First-principles data

* CrRuTaTi (P4mm, tetragonal): r2SCAN+SOC mL(Ru) with spins along the a direction 0.007 μB
* CuFe₂O₈Sr₃ (Pmm2, orthorhombic): r2SCAN+U average phonon frequency 282 cm-1, Debye temperature from the mean lattice vibrational frequency 542 K, maximum phonon gap 0 cm-1, phonon zero-point energy EZP 52.5 meV per atom, specific heat at constant volume at 298 K 0.518 J g⁻¹ K⁻¹
* CsBi(CO3)2 (C2/c): DFT (r2SCAN) DOS effective mass md* of the conduction band 5.8 m_0, electron effective density of states (Nc) at 300 K 3.5e+20 cm^-3, ΔE to next CB 0.10 eV, mh* 11 m_0, mdh* 10 m_0, effective density of states in the valence band at 300 K 8e+20 cm^-3
* Ba₂CuF₆ (C2/m, monoclinic): DFT (r2SCAN) net magnetic moment μ 0.00 μB per atom
* Ga₄O₈Ti (C2/m, monoclinic): hybrid DFT (HSE06) calculated Eg^dir 4.247 eV
* Ba₃Mg₃Zn₈ (Immm, orthorhombic): DFT (r2SCAN) average volume per atom 23.8 Å^3/atom
* H₃PdYb (Pm3̄m, cubic): DFT (r2SCAN) ωp 4.4 eV, rms Fermi velocity 0.58 ×10⁶ m/s, N_↑(EF) + N_↓(EF) 0.22 per eV per atom, electron-phonon coupling parameter λep 0.23, electron-phonon coupling parameter for transport 0.31, phonon energy at which the cumulative transport electron-phonon coupling reaches half its total 83 meV
* α-CaF₂(110)/cubic GaP(110) junction: r2SCAN+rVV10 with HSE06 band edges hole barrier from CaF₂ into GaP -5.72 eV, electron barrier from GaP into CaF₂ 1.56 eV
* K2Mo9N12 (P-31m): DFT (r2SCAN) density ρ 6.91 g cm⁻³, crystal binding energy relative to isolated atoms 5.29 eV/atom, electronic DOS g(EF) 0.191 per eV per atom
* AgGe₂Zr₂ (P4/mbm, tetragonal): DFT (r2SCAN) enthalpy of formation -0.59 eV/atom
* Cu2CoF6 (P-1): r2SCAN+U average Bader charge of Cu 1.42 e, average Bader charge of Co 1.57 e, average Bader charge of F -0.73 e
* Ni₁₃Pd₂ (P1̄, triclinic): DFT (r2SCAN) volume magnetization μ0M 0.69 T, spin polarisation P(EF) -76 %
* tetragonal BaSe₃(001) with an orthorhombic GeAsSe(001) overlayer: r2SCAN+rVV10 work of separation W_sep 0.197 J/m^2, shortest film–substrate distance 3.35 angstrom, interfacial dipole 0.0514 eV
* AlAs₄Ga₄Sb (R3m, rhombohedral): hybrid DFT (HSE06) calculated width of the largest electronic gap close to EF 0.517 eV, calculated HOMO-LUMO energy gap ΔEHL 0.517 eV
* LaOSn (R3̄m, rhombohedral): hybrid DFT (HSE06) calculated direct band gap 0.94 eV, density ρ 6.48 g cm⁻³, energy relative to competing phases 96 meV per atom
* Ca2Fe3RuGe4 (P1), (11-1) surface: DFT (r2SCAN) surface energy per unit area 1.16 J/m^2
* IrNi₁₄Sn (Amm2, orthorhombic): DFT (r2SCAN) volume magnetization μ0M 0.63 T, spin polarisation P(EF) -68 %
* RbWO2F3 (Imma): hybrid DFT (HSE06) calculated direct band gap 5.81 eV, calculated band gap with SOC 5.65 eV, calculated Eg^dir (with SOC) 5.67 eV
* Sc4OsGa3 (P4/mmm): DFT (r2SCAN) Drude plasma energy ħΩ_p 3.34 eV, square root of the mean-square Fermi velocity 4.92 ×10⁵ m/s, product of electrical resistivity ρ and carrier mean free path λ 25.3 ×10⁻¹⁶ Ω m², plasma frequency along the direction where it is lowest 3.18 eV, max. plasma freq. 3.42 eV, figure of merit ρλ along the optimal transport axis 23.8 ×10⁻¹⁶ Ω m²
* TiTa5C3 (C2/m): DFT (r2SCAN) square root of the Fermi-surface average of v_F² 4.66 10⁵ m/s, plasma frequency along the a axis 4.17 eV, ωp (E ∥ b) 3.78 eV, unscreened plasma frequency along c 3.71 eV
* YAs on Ga2AsP(110): DFT (r2SCAN) interface energy E_int 0.949 J/m^2
* GaPtTa₆ (Pm3̄, cubic): DFT (r2SCAN) orbital-resolved DOS at EF for Ta 5d (eV⁻¹ per Ta atom) 1.28, orbital-resolved DOS at EF for Pt 5d (eV⁻¹ per Pt atom) 0.49, orbital-resolved DOS at EF for Ga 4s (eV⁻¹ per Ga atom) 0.049, orbital-resolved DOS at EF for Ga 4p (eV⁻¹ per Ga atom) 0.23
* BaCaPt₂Sn₂ (P3̄m1, trigonal): DFT (r2SCAN) average imaginary part of the interband relative permittivity (800–2500 nm) 16
* Mg₄Se₃Te (R3m, rhombohedral), Te interstitial (Teᵢ), in the growth environment that most promotes this defect: r2SCAN+rVV10 with HSE06 band edges (remark: further charges may be stable) defect formation energy at mid-gap 2.16 eV